DFT results

formula, space group, method, shear modulus [GPa], Young's modulus [GPa], Poisson coefficient, theoretical density [g/cm^3], bulk modulus (K) [GPa], universal anisotropy index (5G_V/G_R + K_V/K_R − 6)
Ca-La-Cu-Zn compound CaLaCuZn, F-43m, r²SCAN, 24.7, 63.3, 0.28, 5.28, 48.1, 0.03
Ti-Pd-Pt-Al compound Ti2PdPtAl2, P-6m2, r²SCAN, 56.9, 152, 0.34, 8.15, 154, 0.90